{"compound": "orthorhombic BaAuSn2As", "space_group": "Cmcm, orthorhombic", "method": "r2SCAN+rVV10", "Ba 5d PDOS at EF (states/eV/Ba atom)": 0.22, "Au 5d PDOS at EF (states/eV/Au atom)": 0.046, "Sn 5s PDOS at EF (states/eV/Sn atom)": 0.066, "Sn 5p PDOS at EF (states/eV/Sn atom)": 0.30, "As 4s PDOS at EF (states/eV/As atom)": 0.015, "As 4p PDOS at EF (states/eV/As atom)": 0.25}
{"compound": "triclinic Pt2Ag2Au5", "space_group": "P-1, triclinic", "method": "DFT-r2SCAN", "Pt 5d PDOS at EF (states/eV/Pt atom)": 0.62, "Ag 4d PDOS at EF (states/eV/Ag atom)": 0.049, "Au 5d PDOS at EF (states/eV/Au atom)": 0.098}
{"compound": "Pt4AuZn", "space_group": "P4/mmm", "method": "DFT-r2SCAN", "Pt 5d PDOS at EF (states/eV/Pt atom)": 0.72, "Au 5d PDOS at EF (states/eV/Au atom)": 0.23, "Zn 3d PDOS at EF (states/eV/Zn atom)": 0.014}
{"compound": "BaRuGe2", "space_group": "P21/m", "method": "DFT-r2SCAN", "Ba 5d PDOS at EF (states/eV/Ba atom)": 0.39, "Ru 4d PDOS at EF (states/eV/Ru atom)": 0.76, "Ge 4s PDOS at EF (states/eV/Ge atom)": 0.033, "Ge 4p PDOS at EF (states/eV/Ge atom)": 0.35}
{"compound": "monoclinic platinum monogermanide", "space_group": "C2/m, monoclinic", "method": "DFT-r2SCAN", "Pt 5d PDOS at EF (states/eV/Pt atom)": 0.24, "Ge 4s PDOS at EF (states/eV/Ge atom)": 0.065, "Ge 4p PDOS at EF (states/eV/Ge atom)": 0.27}
{"compound": "rhombohedral Sr2Ag6Ga3", "space_group": "R-3c, rhombohedral", "method": "DFT-r2SCAN", "Sr 4d PDOS at EF (states/eV/Sr atom)": 0.37, "Ag 4d PDOS at EF (states/eV/Ag atom)": 0.028, "Ga 4s PDOS at EF (states/eV/Ga atom)": 0.034, "Ga 4p PDOS at EF (states/eV/Ga atom)": 0.33}
{"compound": "HgS", "space_group": "P42/mnm", "method": "r2SCAN+rVV10", "Hg 5d PDOS at EF (states/eV/Hg atom)": 0.001, "S 3p PDOS at EF (states/eV/S atom)": 0.003}
{"compound": "CuAsSe", "space_group": "Pnma", "method": "DFT-r2SCAN", "Cu 3d PDOS at EF (states/eV/Cu atom)": 0.049, "As 4s PDOS at EF (states/eV/As atom)": 0.016, "As 4p PDOS at EF (states/eV/As atom)": 0.11, "Se 4p PDOS at EF (states/eV/Se atom)": 0.070}